Within spin-polarised G0W0 from HSE06 (with r²SCAN+U's spin-orbit coupling added), Fe1 Nb1 Te3 (space group P2₁/m) (start: HSE06) is found to have a conduction band edge spin splitting (HSE06+G0W0 with SOC) of 0.00 eV and an offset of the lowest unoccupied d level above the conduction band edge from HSE06-based G₀W₀ including spin-orbit coupling of 0.00 eV.
Ba3 O7 V2 (space group I4/mmm) was studied in spin-polarised G0W0 from HSE06 (with PBEsol+U's spin-orbit coupling added), where its conduction band edge spin splitting (HSE06+G0W0 with SOC) equals 0.00 eV, its G0W0(HSE06) quasiparticle gap including SOC equals 2.39 eV and its offset of the lowest unoccupied d level above the conduction band edge from HSE06-based G₀W₀ including spin-orbit coupling equals 0.00 eV.